DFT results

Task: estimate the r²SCAN+rVV10 result for LiLaCl4 (I41/a).
Answer: mean Bader atomic volume of lithium 3.7 Å^3, mean Bader atomic volume of lanthanum 19.9 Å^3 and mean Bader atomic volume of chlorine 30.6 Å^3

Task: estimate the r²SCAN+U result for FeAu3O6 (C2/m).
Answer: stiffness matrix element C44 6.4 GPa, stiffness matrix element C55 120 GPa, stiffness matrix element C66 65.2 GPa, stiffness matrix element C15 70.8 GPa, stiffness matrix element C25 -7.3 GPa and stiffness matrix element C35 51.2 GPa

Task: estimate the r²SCAN result for AlNb(PO4)2(SO4) (Cc).
Answer: convex hull distance ΔE_hull 20 meV/atom, crystal binding energy relative to isolated atoms 5.59 eV per atom and crystal density 2.99 g/cm^3

Task: estimate the r²SCAN result for K2AuAl3Te6 (C2/c).
Answer: max. principal κ_L (300 K, BTE, r2SCAN) 0.47 W/(m K)

Q: What does r²SCAN+rVV10 give for AcOAt (P4/nmm)?
A: The mean atoms-in-molecules (AIM) charge on Ac is 2.16 e, the mean atoms-in-molecules (AIM) charge on O is -1.45 e and the mean atoms-in-molecules (AIM) charge on At is -0.71 e.

Task: estimate the r²SCAN result for the ordered Hf0.25Zr0.75O2(1 1 2) surface (P-1).
Answer: surface energy γ 1.18 J/m²

Task: estimate the r²SCAN+rVV10 result for Li2SrZrCl8 (P-1).
Answer: convex hull distance ΔE_hull 63 meV/atom, crystal binding energy relative to isolated atoms 4.10 eV per atom and crystal density 2.54 g/cm^3

Task: estimate the r²SCAN result for Mg2Ni3Zn (R-3m).
Answer: shear modulus 52.7 GPa, E 138 GPa, lateral contraction ratio ν 0.31, crystal density 5.97 g/cm^3, bulk modulus of elasticity 122 GPa and elastic anisotropy (universal index) 0.28